Calculated properties

r2SCAN gives BaAg2SnS4 (I222, no. 23) a vibrational free energy (50 K) of 28 meV/atom, a vibrational free energy (100 K) of 21 meV/atom, a vibrational free energy (200 K) of -4 meV/atom, a vibrational free energy (298 K) of -40 meV/atom, a vibrational free energy (600 K) of -192 meV/atom and a vibrational free energy (1000 K) of -454 meV/atom.

r2SCAN gives NiAs-type CuSn a plasma energy of 8.3 eV, a root mean square Fermi speed of 1.25 ×10⁶ m/s, a states of both spins at Fermi level of 0.31 per eV per atom, an electron phonon coupling lambda of 0.35, a transport electron phonon coupling of 0.35 and a phonon energy below which half of the transport coupling lies of 12 meV.

r²SCAN with HSE06 band edges predicts that Nd on Mg's site in inverse spinel Mg2SnO4 (Imma) (site 4e at 0 0.25 0.64, in the growth that favours it most) has a formation energy with Fermi level at valence band top (charge +1) of -1.73 eV and a formation energy with Fermi level at valence band top (charge 0) of 2.68 eV.

HSE06 predicts that substitutional vanadium on the calcium site in olivine-type calcium thiosilicate has a transition level above valence band (+1/0) of 1.15 eV and a transition level below conduction band (+1/0) of 3.10 eV.

r²SCAN+U+rVV10 predicts that K3Tl3CrBr8 (C2/m) has a band centre from the valence band top (filled shells, Cr 3d) of -1.80 eV, an electrons per atom (filled shells, Br 4p) of 5.6 and a band centre from the valence band top (filled shells, Br 4p) of -2.63 eV.

r2SCAN gives TaV4Fe5 (P4/mmm) a permittivity at 633 nm (ε1) of 1.1 and a permittivity at 633 nm (ε2) of 18.

r²SCAN+rVV10 with HSE06 band edges predicts that Fd-3m CoCr2O4(100) on R-3m CuRhO2(01-12) has a valence offset (film less substrate) of -0.59 eV and a conduction offset (film less substrate) of 0.97 eV.

r²SCAN+rVV10 shifted to the HSE06 gap predicts that NbHBr6 (P-1, no. 2) has a calculated onset above band gap of 0.16 eV, an onset of direct absorption at 10 per μm of 2.59 eV, a direct absorption at 589 nm of 0.00 per μm and an efficiency of an ideal solar cell 0.5 μm thick by direct absorption of 14.9 %.

r2SCAN gives Mg4Pd (I41/a, no. 88) an interband ε2 (0.5 eV) of 201, an interband ε2 (0.75 eV) of 91, an interband ε2 (1 eV) of 47, an interband ε2 (1.25 eV) of 29, an interband ε2 (1.5 eV) of 21 and an interband ε2 (2 eV) of 9.0.

r²SCAN+rVV10 gives MgInSn2Se5 (Cmc21, no. 36) a states at Fermi level with spin-orbit coupling of 0.17 per eV per atom.

r²SCAN+U gives Cu3Ni(OH)6Br2 (R-3m, no. 166) a field gradient Vzz (Cu) of -16.8 ×10²¹ V/m², a field gradient's asymmetry (Cu) of 0.17, a quadrupole coupling size (Cu) of 89.5 MHz, a highest NQR line (Cu) of 45.0 MHz, a field gradient Vzz (Ni) of -0.37 ×10²¹ V/m² and a field gradient's asymmetry (Ni) of 0.27.

r²SCAN+rVV10 gives AgPuSe2 (P-421m, no. 113) a field gradient Vzz (Ag) of 5.21 ×10²¹ V/m², a field gradient's asymmetry (Ag) of 0.01, a field gradient Vzz (Se) of 11.5 ×10²¹ V/m² and a field gradient's asymmetry (Se) of 0.63.